Simulation summary

At the r²SCAN level, rhombohedral Li₄NCl (R3̄m) shows a hull distance of 0.0 meV/atom, a crystal binding energy relative to isolated atoms of 3.07 eV atom⁻¹ and a density ρ of 1.71 g/cm3. At the r²SCAN level, TiInBi (Fddd) shows a V/N of 23.8 Å^3/atom. At the r²SCAN+rVV10 level, triclinic C₁₂H₁₁Br₂NO₄ (P1̄) shows a calculated E_gap of 3.32 eV. At the r²SCAN level, orthorhombic KMnUS₃ (Cmcm) shows an unsigned quadrupole coupling constant (QCC) of Mn of 38.7 MHz and a maximum manganese nuclear quadrupole resonance (NQR) frequency of 11.6 MHz. According to vdW-DF-C09, SnSi3O8 (P1) (remark: doubtful: it includes the strain energy of another functional's geometry) has a formation energy from the elements of -2.31 eV atom⁻¹. According to r²SCAN, monoclinic PtSnO₄ (P2/m) has a linear pressure coefficient of Eg of 74.7 meV/GPa, a calculated change in band gap per unit volumetric strain of -15.4 eV and a hydrostatic bulk modulus of 206 GPa. At the r²SCAN+rVV10 level, a PtTe(0001)/Na₂Se(111) junction shows a shortest film–substrate distance of 3.14 Å and an interface dipole potential step ΔV of 0.985 eV. According to r²SCAN, MoRu3Si2 (P4/mmm) has an elastic stiffness C11 of 543 GPa, an elastic stiffness C12 of 139 GPa, an elastic stiffness C13 of 195 GPa, an elastic stiffness C33 of 475 GPa, an elastic stiffness C44 of 121 GPa and an elastic stiffness C66 of 124 GPa. According to r²SCAN, SrAuSn2 (Cmcm) has an absorption cross section per unit volume of a small sphere in water from 400 to 700 nm of 17 μm²/μm³ and an absorption cross section per unit volume of a small sphere in water from 700 to 1350 nm of 7.2 μm²/μm³. According to r²SCAN, rhombohedral Ba₃CaPdO₆ (R3̄c) has an isochoric specific heat capacity (298 K) of 0.355 J g⁻¹ K⁻¹. At the HSE level, Sr3Ta2O8 (C2/c) shows a calculated lowest direct bandgap of 5.62 eV, a calculated band gap in the presence of spin-orbit coupling of 5.60 eV and a calculated direct band gap with SOC of 5.60 eV. At the r²SCAN shifted to the HSE06 gap level, triclinic Ag₁₀Si₄O₁₃ (P1̄) shows a calculated excess of the optical onset over the energy gap of 0.57 eV, a direct absorption onset at α = 10 μm⁻¹ of 3.47 eV, a direct contribution to the absorption coefficient at 589 nm of 0.64 per μm and a η_max of an ideal 0.5 μm thick solar cell (direct transitions only) of 15.1 %. According to r²SCAN, monoclinic V₃Ni₇ (C2/m) has a smallest nickel–nickel separation d_min of 2.45 Å and a nearest-neighbour V–Ni distance of 2.47 Å. At the rVV10 level, a nanosheet of orthorhombic palladium tetrafluoride (Cmce) (1 layer) shows a cleavage energy Ecl of 0.32 J/m2. At the GGA-PBEsol level, monoclinic Zr₂TaNbO₈F₂ (P2) (+2.25% biaxial strain in the (001) plane, other dimensions held) (remark: without LO-TO splitting) shows a highest phonon wavenumber at q = 0 (without LO–TO splitting) of 865 1/cm. According to r²SCAN, trigonal W₅MoN₆ (P3m1) (-2% biaxial strain in the (0001) plane) has an a-axis lattice constant of 2.848 Å, a cell length c of 19.44 Å, a density ρ of 13.37 g/cm3, a ⟨dNN⟩ of 1.999 Å, a distance from nitrogen to the closest atom in its first coordination shell of 1.983 Å and a maximum first-shell bond length around nitrogen of 2.066 Å.